Calculated properties

rhombohedral NbSCl [R3m] | LAK | theoretical offset of the lowest direct bandgap above the fundamental bandgap in the LAK meta-GGA 0.02 eV